| Formula | Symmetry | System | Functional | Result |
|---|---|---|---|---|
| Zr8C4O3 | C2/m | interstitial He | r²SCAN | binding energy of one added He atom -2.75 eV; volume that one added He atom takes up 4.6 Å³; change of the cell's net moment with one He atom added 0.00 μB |
| Ni8IrAl8Si2 | R3m | interstitial He | r²SCAN | binding energy of one added He atom -1.59 eV; volume that one added He atom takes up 4.0 Å³ |
| monoclinic ThSc8Ge2S8 | C2, monoclinic | helium at an interstitial site | r²SCAN | binding energy of one added He atom -0.36 eV; volume that one added He atom takes up 3.1 Å³; change of the cell's net moment with one He atom added 0.00 μB |